{"compound": "Co2PdSn4", "space_group": "R-3m", "system": "+0.75% biaxial strain in the (0001) plane", "method": "MACE-MPA-0 (machine-learned potential)", "energy relative to the unstrained structure [meV/atom]": 0.964, "direction-averaged in-plane stress σ_ip (positive for tension) [GPa]": 1.062}
{"compound": "Sn2PtS3Se3", "space_group": "P3m1", "system": "-0.5% uniaxial strain parallel to [1-100]", "method": "rev-vdW-DF2", "energy relative to the unstrained structure [meV/atom]": 0.195, "σ (uniaxial, tension positive) [GPa]": -0.531}
{"compound": "3R-silver indium oxide", "system": "+1.2% uniaxial strain parallel to [1-100]", "method": "rMS-RPBEl", "energy relative to the unstrained structure [meV/atom]": 0.651, "σ (uniaxial, tension positive) [GPa]": 1.412}
{"compound": "Cu3AgTiTe4", "space_group": "I222", "system": "-2.4% biaxial strain in (001), no Poisson relaxation", "method": "DFT (PBEsol)", "energy relative to the unstrained structure [meV/atom]": 12.31, "direction-averaged in-plane stress σ_ip (positive for tension) [GPa]": -3.510}